Calculated properties

* trigonal CrLiRbO4 in P31c: r2SCAN meta-GGA energy above the convex hull 0.0 meV atom⁻¹, cohesion energy 4.61 eV atom⁻¹, D_calc 3.02 g/cc
* monoclinic PuTlRb2Cl6 in P21/c: r2SCAN+U energy above the convex hull 24 meV atom⁻¹, D_calc 3.99 g/cc
* MgInF6 in Fm-3m: r2SCAN meta-GGA NN Mg–F separation 1.96 Å, NN In–F separation 2.07 Å
* orthorhombic GaAuLa2Se5 in Cmc21: r2SCAN+rVV10 volume 25 Å³ per atom
* tetragonal ZrBaN2 in P4/nmm: HSEsol volume 18 Å³ per atom
* Sr5SnSe6 in C2/m: HSE06 hybrid DFT calculated bandgap 2.7 eV
* tetragonal SnBeAg2S4 in I-4, Sr on the Ag site (SrAg), Wyckoff position 2a (0, 0, 0): HSE06 hybrid DFT (remark: further charges may be stable) (+1/-1) defect level above the top of the valence band 1.97 eV, (+1/-1) defect level below the bottom of the conduction band 0.11 eV
* Ti2Co in I4/mcm, (100) surface, 8.7 Å film: HSE06 hybrid DFT work function 2.7 eV
* double perovskite OsFeCa2O6(010) surface, terminated by half a plane of O over half a plane of O, Ca, O, FeOs, O, Ca, 2 O, 2 O and Ca: r2SCAN+U m_loc of the uppermost Fe sites 3.18 μ_B, m_loc of the uppermost Os sites 0.67 μ_B
* orthorhombic strontium stannate(011) surface in Imma, terminated by half a plane of O over Sr, from the bulk band edges: HSE06 hybrid DFT surface electron affinity χ 2.5 eV
* orthorhombic ZnPd2Ti in Pmmn: r2SCAN meta-GGA absorption cross section per unit volume of a small sphere in water from 400 to 700 nm 14 μm²/μm³, absorption cross section per unit volume of a small sphere in water from 700 to 1350 nm 4.6 μm²/μm³
* monoclinic BeLi4O3 in Cc: HSE06 hybrid DFT calculated minimum direct energy gap 6.39 eV, calculated fundamental gap including spin–orbit effects 6.34 eV
* CaV2O6 in C2/m: r2SCAN meta-GGA NN V–O separation 1.66 Å, NN Ca–O separation 2.31 Å
* BiNpCl2F6 in Pmmn: r2SCAN+rVV10 E_form -2.8 eV atom⁻¹
* monoclinic GaZnCuSe3 in Cm: r2SCAN meta-GGA (remark: signs depend on the cell's orientation) piezoelectric constant d11 0.4 pC/N, piezoelectric constant d12 -0.9 pC/N, piezoelectric constant d13 0.3 pC/N, piezoelectric constant d15 0.1 pC/N, piezoelectric constant d24 0.7 pC/N, piezoelectric constant d26 -1.9 pC/N
* monoclinic C13H16BNO2 in C2/c: r2SCAN+rVV10 me* (DOS) 3.1 m₀, effective density of states at the conduction band edge at 300 K 1.4e+20 cm^-3, energy offset of the second conduction band from the first 0.16 eV, mh* 7.5 m₀, hole density-of-states effective mass 10 m₀, effective density of states at the valence band edge at 300 K 7.9e+20 cm^-3
* tetragonal AuPt in P4/nmm: r2SCAN meta-GGA rigidity modulus 38 GPa, Young's modulus 108 GPa
* PdSi on Si(111), with segregated P: r2SCAN meta-GGA energy per unit interface area 0.82 J m-2
* rhombohedral Co12HoB6 in R-3m: r2SCAN meta-GGA rigidity modulus 117 GPa, Young's modulus 297 GPa, Poisson's ratio 0.27, D_calc 8.43 g/cc, bulk modulus under hydrostatic loading 218 GPa, A^U 0.27
* orthorhombic MgCs2H4 in Pnma: r2SCAN meta-GGA conduction-band effective mass 0.76 m₀
* tetragonal Na2KRbTe2 in P4mm: r2SCAN+rVV10 calculated minimum direct energy gap 2.57 eV, calculated fundamental gap including spin–orbit effects 2.32 eV
* tetragonal Al2FeTi2 in I41/amd: r2SCAN meta-GGA Curie transition temperature 13 K, mean-field ordering temperature 20 K, TCW 20 K, total magnon bandwidth W_mag 36 meV
* orthorhombic ordered Sn0.1Ge0.3Si0.6 in Imm2, (100) plane strained biaxially by -1.5%: r2SCAN+rVV10 E_strained − E_unstrained 6.037 meV atom⁻¹, mean in-plane stress σ∥ (positive = tensile) -2.946 GPa
* tetragonal ditungsten boride in I4/mcm: a learned potential, harmonic, on a structure that the potential relaxed and DFT didn't minimum optical mode frequency at Γ from a machine-learning force field (MLFF, imaginary modes negative) -52 cm^-1, ML-potential frequency of the top Gamma-point phonon excluding the LO shift 581 cm^-1, lowest phonon frequency at cell-doubling wavevectors from a machine-learning potential (negative if imaginary) 102 cm^-1, frequency of the most unstable phonon mode with a machine-learned interatomic potential (negative, or 0 if all modes are stable) -52 cm^-1, maximum phonon frequency (machine-learning potential) 581 cm^-1